First-principles data

Compound  Space group  Method  Result
MgPd₂Au₅  Pbam  r²SCAN  cell volume V 266.7 Å³; number of formula units Z 2
Ba4In2Se5  R-3m  r²SCAN  cell volume (hexagonal axes) 1139 Å³; number of atoms in the cell 33; volume per atom 34.52 Å³
K₂Ag₃InTe₄  P4₂/mcm  HSEsol  cell volume V (Z = 2) 603.8 Å³; volume per atom 30.19 Å³
C16H9NO2S  P-1  r2SCAN+rVV10  unit cell volume 612.5 Å³; number of atoms in the cell 58
HfTi4C2N3  I4mm  r²SCAN  volume of the unit cell (20 atoms) 205.3 Å³
Fe₃Pt₂  P6₃/mmc  PBEsol  cell volume V 158.5 Å³; number of formula units Z 2
Mn₅Si₃O₁₂ garnet  -  B3LYP  cell volume V (Z = 8) 1699 Å³
C14 CeOs2  P63/mmc  r²SCAN  volume of the unit cell (12 atoms) 218.6 Å³; volume per atom 18.22 Å³
ZrAg5O3  P31m  PET-OMat-S (machine-learned potential)  conventional cell volume (9 atoms) 142.0 Å³
VWO₅  C2/c  PBEsol  conventional cell volume 406.4 Å³; number of formula units Z 4; volume per atom 14.52 Å³
AlSb  F-43m  PBE+D3  volume of the conventional unit cell (Z = 4) 239.0 Å³
Mg3CdGe2  Pn-3m  PBEsol  cell volume (12 atoms) 260.3 Å³; volume per atom 21.69 Å³
SrNiP₆  C2/m  WC  unit cell volume 304.2 Å³; number of atoms in the cell 16; volume per atom 19.01 Å³
Ti2Au3Zn  P-3m1  r²SCAN  volume of the conventional unit cell (12 atoms) 198.8 Å³; volume per atom 16.57 Å³
Rb₂SnMg₂Te₄  C2/m  HSE06  unit cell volume (Z = 2) 659.8 Å³; volume per atom 36.65 Å³
VAu₂  Cmcm  MACE-MPA-0 (machine-learned potential)  unit cell volume 200.9 Å³; number of atoms in the cell 12; volume per atom 16.74 Å³